Cu<sub>2</sub>HPS<sub>4</sub> (space group No. 1) / OFR2 / calculated band gap: 1.32 eV
YMnZn<sub>11</sub> (space group No. 12) / r2SCAN meta-GGA / magnetic moment per atom: 0.00 Bohr magnetons per atom
Rb<sub>2</sub>LiCrI<sub>6</sub> (space group No. 12) / r2SCAN+U+rVV10 / gravimetric heat capacity at constant volume (298 K): 0.245 J g⁻¹ K⁻¹
Ca<sub>3</sub>Cu<sub>2</sub>Ge<sub>2</sub> (space group No. 57) / HSE06 hybrid DFT / calculated band gap: 0.00 eV
NaAgC2N2 (space group R-3m), Hg substituting for Ag, 1 in 4 / MN15-L / maximum local spin moment: 0.058 Bohr magnetons
Ag2CdSiSe4 (space group I-42m) / B3LYP+SOC / C<sub>33</sub>: 60.10 GPa / C<sub>44</sub>: 21.42 GPa / isotropic Poisson ratio (VRH): 0.332 / longitudinal wave velocity of the polycrystalline aggregate: 3.633 km s⁻¹ / transverse sound velocity v<sub>t</sub> of the polycrystalline aggregate: 1.821 km s⁻¹ / Debye temperature from elastic constants: 201.9 K
Cd3BeTe4 (space group P-43m), electrons / r2SCAN + SOC / S at carrier concentration 1e+18 cm⁻³ and T = 300 K: -236 uV/K / S at carrier concentration 1e+19 cm⁻³ and T = 300 K: -84 uV/K / S at carrier concentration 1e+20 cm⁻³ and T = 300 K: -24 uV/K
YNbN2 (space group P63/mmc), holes / r2SCAN + SOC (remark: The undoped crystal's own electrons and holes change the coefficient by 10 μV/K or more up to 10¹⁸ per cm³ at 300 K, up to 10¹⁹ at 600 K and up to 10²⁰ at 900 K, and the second set's often at heavier doping and lower temperature too. Those values hang on the gap, and on giving electrons and holes the same relaxation time. r2SCAN usually makes a gap too narrow. HSE06 gives these bands a gap of 0.35 eV) / S at carrier concentration 1e+18 cm⁻³ and T = 600 K: 31 uV/K / S at carrier concentration 1e+19 cm⁻³ and T = 600 K: 92 uV/K / S at carrier concentration 1e+20 cm⁻³ and T = 600 K: 73 uV/K
Ca<sub>2</sub>YCu<sub>3</sub>O<sub>6</sub> (space group No. 12) / r2SCAN meta-GGA / formation energy per atom: -2.14 eV atom⁻¹
ordered In<sub>0.2</sub>Ga<sub>0.8</sub>Sb (space group No. 160) / r2SCAN+rVV10 / volume: 29.7 Å3/atom
palmierite-type Ba<sub>3</sub>Nb<sub>2</sub>O<sub>8</sub> / r2SCAN meta-GGA / modulus of rigidity (G): 28 GPa / modulus of elasticity: 73 GPa
Mg<sub>2</sub>Pt<sub>5</sub>Ge (space group No. 55) / r2SCAN meta-GGA / absolute value of the nuclear quadrupole coupling constant of germanium: 33.4 MHz / max. NQR freq. (Ge): 5.56 MHz
C11H4O3S2 (space group P21) / r2SCAN+rVV10 shifted to the HSE06 gap / refractive index for 589 nm light polarised at an angle of 23° to the a-axis: 1.58 / n (λ = 589 nm, E at 15° to c): 2.48 / n (E ∥ b, λ = 589 nm): 3.07
LaCOB (space group No. 8), v<sub>O</sub>, 2a site, fractional coordinates 0.17, 0, 0.08, growth limit where the defect forms most readily / r2SCAN with HSE06 band edges / E<sub>form</sub> at the VBM (q = +2): -4.85 eV / E<sub>form</sub> at the VBM (q = +1): -1.96 eV / E<sub>form</sub> at the VBM (q = 0): 2.62 eV / E<sub>form</sub> at the VBM (q = -1): 8.00 eV / E<sub>form</sub> at the VBM (q = -2): 13.84 eV / E<sub>form</sub> at the VBM (q = -3): 20.11 eV
IrCo (space group Fddd) / r2SCAN meta-GGA / volume: 12.6 Å3/atom
cubic cesium tin(IV) bromide / r2SCAN+rVV10 (remark: without LO-TO splitting) / ω<sub>max</sub>(Γ): 211 1/cm [measured: highest zone-centre phonon 222 cm⁻¹ (298 K, nu3 (t1u) mode)]
digallium pentatelluride (space group No. 87), temperature: 300 / r2SCAN+rVV10 / max. principal κ<sub>L</sub> (300 K, BTE, r2SCAN): 4.28 W/mK / mean κ<sub>lat</sub> at 300 K with no phonon–isotope scattering (r2SCAN phonon BTE): 3.16 W/mK / four-phonon scattering fraction for heat-carrying modes at 300 K from the Boltzmann transport equation with r2SCAN: 7.4 % / thermal-conductivity-weighted median phonon mean free path at 300 K from r2SCAN BTE calculations: 54.8 nm / κ<sub>ph</sub>,a (300 K, r2SCAN BTE): 2.52 W/mK / κ<sub>lat</sub>,b (300 K, BTE, r2SCAN): 2.52 W/mK
LiInMo<sub>3</sub>O<sub>8</sub> (space group No. 156), v<sub>Mo</sub> / r2SCAN with HSE06 band edges / number of unpaired spins in charge state +2: 0.00 / number of unpaired spins in charge state +1: 1 / number of unpaired spins in charge state 0: 0.00 / number of unpaired spins in charge state -1: 1 / number of unpaired spins in charge state -2: 0.00
Sc<sub>5</sub>Pd<sub>4</sub>Pt (space group No. 123) / r2SCAN meta-GGA / average partial charge on scandium by Bader partitioning: 1.62 e / average partial charge on palladium by Bader partitioning: -1.57 e / average partial charge on platinum by Bader partitioning: -1.79 e
K<sub>3</sub>Yb(SO<sub>4</sub>)<sub>3</sub> (space group No. 9) / r2SCAN meta-GGA / m*<sub>DOS</sub> (electrons): 15 m₀ / effective density of states for electrons at T = 300 K: 1.4e+21 cm^-3 / gap to the next-higher conduction band in the same spin channel: 0.00 eV / hole effective mass m<sub>p</sub>*: 36 m₀ / effective hole mass for density of states calculations: 11 m₀ / effective valence band density of states (300 K): 8.9e+20 cm^-3
Ca<sub>2</sub>BiNbO<sub>6</sub> (space group No. 36) / r2SCAN meta-GGA / V<sub>zz</sub> at the Ca nucleus: -3.47 ×10²¹ V/m² / EFG asymmetry parameter η at the Ca site: 0.76 / absolute value of the nuclear quadrupole coupling constant of calcium: 3.42 MHz / max. NQR freq. (Ca): 0.687 MHz / V<sub>zz</sub> at the Bi nucleus: -25.3 ×10²¹ V/m² / EFG asymmetry parameter η at the Bi site: 0.40
HfSn2PtS8 (space group P3m1), +2.4% biaxial strain in the (0001) plane / r2SCAN+rVV10 / out-of-plane strain normal to (0001): -2.028 %
TlBa<sub>2</sub>(OH)<sub>7</sub> (space group No. 15) / HSE06 hybrid DFT / calculated band gap: 4.11 eV
bixbyite yttria, sodium diffusing interstitially, +1 charge state / RPA+ on HSE06's orbitals (remark: this method missed its lab check) / E<sub>mig</sub> for diffusion in three dimensions: 1.13 eV
amorphous 43.7Al<sub>2</sub>O<sub>3</sub>·41.3SiO<sub>2</sub>·15.1B<sub>2</sub>O<sub>3</sub> / r2SCAN+rVV10 (remark: a learned potential made the glass) / minimum thermal conductivity at 300 K (Cahill-Pohl model): 1.2 W/mK / Cahill–Pohl κ<sub>min</sub> in the high-temperature limit: 1.5 W/mK / longitudinal acoustic (LA) sound velocity v<sub>LA</sub>: 6.53 km s⁻¹ / shear sound velocity: 3.80 km s⁻¹
TiP2Se6 (space group R3) / r2SCAN and r2SCAN+rVV10 / largest linear electro-optic coefficient: 2.76 pm/V / maximum n³r: 90.8 pm/V / highest n³r normalized by the relative permittivity in the field direction: 6.13 pm/V
ordered HgSe<sub>0.8</sub>S<sub>0.2</sub> (space group No. 160) / r2SCAN+rVV10 / volume: 28.3 Å3/atom
zircon-type lutetium orthophosphate (space group No. 141) / r2SCAN meta-GGA / dimensionless Fröhlich coupling strength for electrons: 2.07 / binding energy of the electron polaron: 141 meV / electron polaron effective mass: 0.71 m₀ / α<sub>h</sub>: 5.58 / average ħω_LO: 67 meV
Hf2TaNbGe2 (space group Immm) / r2SCAN meta-GGA / absorptive part of the interband relative permittivity at 3 eV: 15 / absorptive part of the interband relative permittivity at 5 eV: 10
Ni(111) coating on MgO(110) (rock salt type) / r2SCAN+rVV10 / equilibrium interface separation d<sub>eq</sub>: 2.11 Å
Rb2UI4Cl2 (space group C2/m) / r2SCAN+U shifted to the HSE06 gap / static index of refraction (electronic only): 1.88 / ion-clamped dielectric constant: 3.53 / n(589 nm): 1.95 / birefringence in the long-wavelength limit: 0.099 / birefringence at a wavelength of 589 nm: 0.135 / direct absorption edge (α = 1 μm⁻¹): 2.73 eV
Ca<sub>2</sub>Zn<sub>4</sub>In<sub>3</sub>Ga (space group No. 115) / r2SCAN meta-GGA / electronic density of states at the Fermi level N(E<sub>F</sub>): 0.36 per eV per atom